Calculated properties

Formula & Symmetry & System & Method & Calculated E_gap [eV] \\
\hline
NaNi4(CO3)3(OH)3·3H2O & P63 & - & HSE06 hybrid DFT & 5.4 \\
Al3PAs2 & P3m1 & +2.4% biaxial strain in the (0001) plane, other dimensions held & DFT (PBEsol) & 1.3 \\